Computed values

r2SCAN meta-GGA run on Ge3Pd4PtSr2 [P-4m2] finished: ρλ product along the least favorable axis = 22.0 ×10⁻¹⁶ Ω m²
r2SCAN+rVV10 run on Y2ZnBi4 [P-4m2] finished: ρλ product along the least favorable axis = 50.7 ×10⁻¹⁶ Ω m²
r2SCAN meta-GGA run on CaIr2V2 [I4/mmm] finished: ρλ product along the least favorable axis = 25.8 ×10⁻¹⁶ Ω m²
r2SCAN meta-GGA run on CoRh5 [Pmmm] finished: ρλ product along the least favorable axis = 9.51 ×10⁻¹⁶ Ω m²
r2SCAN meta-GGA run on Ga4La2NiSn2 [I4/mmm] finished: ρλ product along the least favorable axis = 18.5 ×10⁻¹⁶ Ω m²
r2SCAN meta-GGA run on NbPd2V [P4/mmm] finished: ρλ product along the least favorable axis = 14.9 ×10⁻¹⁶ Ω m²
r2SCAN meta-GGA run on Au4GeSr5 [P4/mmm] finished: ρλ product along the least favorable axis = 36.1 ×10⁻¹⁶ Ω m²
r2SCAN meta-GGA run on Mg2Sc3Zn2 [C2/m] finished: ρλ product along the least favorable axis = 20.2 ×10⁻¹⁶ Ω m²
r2SCAN meta-GGA run on Ce [Cmcm] finished: ρλ product along the least favorable axis = 11.1 ×10⁻¹⁶ Ω m², transport spin polarization P_t = 2 %
r2SCAN meta-GGA run on C3W2Y2 [C2/m] finished: ρλ product along the least favorable axis = 32.6 ×10⁻¹⁶ Ω m²
r2SCAN meta-GGA run on InNb8 [I4/mmm] finished: ρλ product along the least favorable axis = 15.5 ×10⁻¹⁶ Ω m²
r2SCAN meta-GGA run on AlAs3Ni12 [P4/mmm] finished: ρλ product along the least favorable axis = 31.9 ×10⁻¹⁶ Ω m²
r2SCAN meta-GGA run on CaPt2Ge2 [C2/m] finished: ρλ product along the least favorable axis = 23.7 ×10⁻¹⁶ Ω m²
r2SCAN meta-GGA run on CoHf6Sn2 [P-62m] finished: ρλ product along the least favorable axis = 57.2 ×10⁻¹⁶ Ω m²
r2SCAN meta-GGA run on CoIr2Ni3 [Fddd] finished: ρλ product along the least favorable axis = 13.8 ×10⁻¹⁶ Ω m², transport spin polarization P_t = -13 %
r2SCAN meta-GGA run on Ag5Mg6Pt [Cmmm] finished: ρλ product along the least favorable axis = 11.8 ×10⁻¹⁶ Ω m²
r2SCAN meta-GGA run on ordered MgIn0.5Ga0.5 [P4/mmm] finished: ρλ product along the least favorable axis = 8.95 ×10⁻¹⁶ Ω m²
r2SCAN meta-GGA run on ordered ScMg0.5Zn1.5 [P4/mmm] finished: ρλ product along the least favorable axis = 15.4 ×10⁻¹⁶ Ω m²
r2SCAN meta-GGA run on Ag15Ba2Pd2 [R-3m] finished: ρλ product along the least favorable axis = 22.0 ×10⁻¹⁶ Ω m²
r2SCAN meta-GGA run on Y4Pt3Zn [Imm2] finished: ρλ product along the least favorable axis = 42.4 ×10⁻¹⁶ Ω m²
r2SCAN meta-GGA run on AlCuHf [P-62m] finished: ρλ product along the least favorable axis = 35.4 ×10⁻¹⁶ Ω m²
r2SCAN meta-GGA run on TaRhPtCu [I-4m2] finished: ρλ product along the least favorable axis = 16.3 ×10⁻¹⁶ Ω m²
r2SCAN meta-GGA run on F12Fr2MgZn3 [R-3m] finished: ρλ product along the least favorable axis = 124 ×10⁻¹⁶ Ω m², transport spin polarization P_t = -100 %
r2SCAN meta-GGA run on Ca6CuIn5 [Cmmm] finished: ρλ product along the least favorable axis = 17.8 ×10⁻¹⁶ Ω m²